Calculated properties

When copper manganese tin sulfide (Fmm2, orthorhombic) is calculated with PET-OMat-S (machine-learned potential), the unit cell volume is 658.5 Å³, the number of formula units Z is 4 and the volume per atom is 20.58 Å³.
When the strontium barium bromide SrBaBr<sub>2</sub> (R-3m, rhombohedral) is calculated with HSE06, the unit cell volume (hexagonal axes) is 575.7 Å³, the number of formula units Z is 3 and the volume per atom is 47.97 Å³.
We ran r2SCAN on Pb<sub>2</sub>GeTe<sub>3</sub> (C2/m, monoclinic) and found that its unit cell volume is 385.9 Å³ and its number of atoms in the cell is 12.
We ran r2SCAN on ZnAl<sub>4</sub>As<sub>4</sub>Se (R3m, rhombohedral) and found that its unit cell volume (hexagonal axes, 30 atoms) is 685.8 Å³.
We ran r2SCAN on Hf<sub>6</sub>SnBi<sub>2</sub> intermetallic (P-6, hexagonal) and found that its unit cell volume (Z = 1) is 205.3 Å³.
We ran LDA on Cs2ScAlTe4 (C2) and found that its unit cell volume is 616.4 Å³ and its number of formula units Z is 2.
We ran r2SCAN+rVV10 on Ni<sub>2</sub>GeS<sub>4</sub> (Fd-3m, cubic) and found that its unit cell volume is 945.8 Å³ and its number of atoms in the cell is 56.
We ran HSEsol on RbPS<sub>3</sub> (P2<sub>1</sub>2<sub>1</sub>2<sub>1</sub>, orthorhombic) and found that its unit cell volume (Z = 4) is 568.6 Å³.
We ran PBE on tantalum disilicide (Fddd, orthorhombic) and found that its unit cell volume (24 atoms) is 354.7 Å³.
When cubic gallium phosphide is calculated with PW91, the unit cell volume (Z = 4) is 169.9 Å³.
When the calcium mercury zinc sulfide Ca<sub>2</sub>HgZnS<sub>4</sub> (I-42m, tetragonal) is calculated with r2SCAN, the unit cell volume (16 atoms) is 424.5 Å³.
When Ti<sub>6</sub>AgSn intermetallic (P-6m2, hexagonal) is calculated with r2SCAN, the unit cell volume is 141.8 Å³, the number of formula units Z is 1 and the volume per atom is 17.72 Å³.